1. orthorhombic Ti₂ZrBa₃O₉ in #65, +3% [100] uniaxial strain, lateral dimensions fixed: LAK computed smallest direct gap 2.588 eV